Computed values

compound, space group, functional, remark, result
Cd2SrWO6, C2/m, r²SCAN, -, unit-cell volume (Z = 2) 276.6 Å³
orthorhombic CdGeMg2O4, Pmm2, vdW-DF-cx, doubtful: it relaxed to a cell whose proportions differ from the given one's by over 8%, unit-cell volume (Z = 1) 102.1 Å³
InAl2BAs4, R3m, PET-OMAD-S (machine-learned potential), -, unit-cell volume (hexagonal axes) 523.8 Å³; number of formula units Z 3
L12 PtFe3, Pm-3m, HSE, -, unit-cell volume (4 atoms) 54.00 Å³
hexagonal Cu3As, P6_322, vdW-DF-C09, -, unit-cell volume 118.1 Å³; number of atoms in the cell 8; volume per atom 14.76 Å³
MgZn3Se3Te, R3m, GGA-PBEsol, -, unit-cell volume (hexagonal axes) 593.1 Å³; number of atoms in the cell 24
Ba2Ga2Al2Se7S, Cm, r²SCAN, -, unit-cell volume (28 atoms) 808.8 Å³; volume per atom 28.89 Å³
CaFeIn5, P4/mmm, r²SCAN, -, unit-cell volume (Z = 1) 164.7 Å³